* AlCo5 (space group P-62m, no. 189): PBEsol+DMFT theoretical band gap 0.00 eV
* Bi2Ge2S5 (space group P-3m1, no. 164): G0W0 with spin-orbit coupling theoretical band gap 0.74 eV